[r2SCAN] ScCuIn2 (space group I4/mmm): energy above the convex hull = 11 meV per atom, cohesive energy of the solid = 3.56 eV atom⁻¹, N(E_F) = 0.29 per eV per atom, γ_bare = 2.72 mJ/(mol K²), mass density = 7.24 g/cm^3
[r2SCAN+rVV10] ordered Cs₀.₅K₀.₅As (space group No. 38): energy above the convex hull = 71 meV per atom, cohesive energy of the solid = 2.49 eV atom⁻¹, N(E_F) = 0.32 per eV per atom, γ_bare = 1.50 mJ/(mol K²), mass density = 3.83 g/cm^3